DFT results

Formula & Space group & Method & Result \\
\hline
CuZnMo2O8 & P1 & r2SCAN meta-GGA & cell volume V (36 atoms) 514.8 Å³; volume per atom 14.30 Å³ \\
intermetallic MgSc & #221 & rev-vdW-DF2 & unit cell volume 45.56 Å³; number of formula units Z 1 \\
calcium palladium oxide (CaPdO$_{2}$) & #12 & r2SCAN+rVV10 & unit-cell volume 103.6 Å³; number of atoms in the cell 8; volume per atom 12.95 Å³ \\
Ni3Au2AgBi2 & Amm2 & PET-OMat-S (machine-learned potential) & unit cell volume (16 atoms) 294.1 Å³; volume per atom 18.38 Å³ \\
intermetallic La$_{3}$Cu & #62 & r2SCAN meta-GGA & unit cell volume 503.7 Å³; number of formula units Z 4 \\
LaBiH2I4 & C2/m & PET-OMat-S+D3(BJ) (machine-learned potential) & cell volume V 900.3 Å³; number of atoms in the cell 32 \\
strontium calcium tin selenide (SrCa$_{7}$Sn$_{4}$Se$_{16}$) & #12 & HSEsol & cell volume V 1593 Å³; number of atoms in the cell 56 \\
PbMoF6 & P312 & r2SCAN meta-GGA & volume of the unit cell 136.2 Å³; number of formula units Z 1; volume per atom 17.02 Å³ \\
Sc2Be3C3 & P63/mmc & r2SCAN meta-GGA & cell volume V 152.8 Å³; number of atoms in the cell 16; volume per atom 9.550 Å³ \\
In2Ga3AsP4 & Imm2 & r2SCAN meta-GGA & volume of the unit cell 456.9 Å³; number of formula units Z 2 \\
lutetium scandium indium oxide (Lu$_{3}$Sc$_{3}$In$_{2}$O) & #42 & MACE-MPA-0 (machine-learned potential) & conventional cell volume 791.9 Å³; number of formula units Z 4; volume per atom 22.00 Å³ \\
CdCl2 & R-3m & HSE06+D3 & unit cell volume (hexagonal axes) 219.3 Å³; number of formula units Z 3 \\
SrVO$_{2}$H & #123 & SevenNet-l3i5 (machine-learned potential) & unit cell volume (Z = 1) 59.80 Å³ \\
chromium phosphide (CrP) & #63 & r2SCAN+rVV10 & unit cell volume (Z = 4) 92.52 Å³; volume per atom 11.57 Å³ \\
PdCs₂I₅ & P4/mmm, No. 123 & r2SCAN+rVV10 & volume of the unit cell (Z = 2) 702.6 Å³ \\
intermetallic NiAuIn$_{4}$ & #123 & r2SCAN meta-GGA & unit cell volume (Z = 1) 128.8 Å³ \\